Simulation summary

CeYbS3 in Cmcm, (100) surface, ending in CeYbS3 over CeYbS3
functional: r2SCAN
work function: 5.0 eV

AuCo2Sn in P4/mmm, no. 123
functional: PET-OMat-S (machine-learned potential)
shear modulus (Hill average): 61.55 GPa
Young's modulus (Hill average): 161.5 GPa
elastic constant C11: 229.1 GPa
elastic constant C12: 78.68 GPa
elastic constant C13: 124.4 GPa
elastic constant C33: 176.1 GPa

La2AuZn2 in C2/m
functional: r2SCAN
remark: metallic, and in good metals electrons carry most of the heat
bulk over shear modulus: 2.93
longitudinal sound speed: 3.10 km/s
transverse sound speed: 1.50 km/s
mean sound speed: 1.69 km/s
Debye temperature: 172 K
minimum lattice thermal conductivity: 0.40 W/(m K)

1L-MoTe2/1L-W0.5Mo0.5S2
functional: r2SCAN+rVV10
binding energy: 17.5 meV/Å²
spacing: 3.65 Å
interface dipole: -0.0899 eV